Calculated properties

With r²SCAN+U, we obtain for SrV(PO4)2 [C2/m, no. 12] a Néel temperature of 1.7 K, a MFA critical temperature T_c of 11 K and a Curie-Weiss temperature θ_CW of -8.8 K. With r²SCAN+U+rVV10, we obtain for Cs2WCl4F2 [C2/m, no. 12] a Néel temperature of 1.9 K, a MFA critical temperature T_c of 7.0 K, a Curie-Weiss temperature θ_CW of -6.8 K, a magnon bandwidth W of 1.8 meV and a maximum spin wave speed c_max of 1.8 km s⁻¹.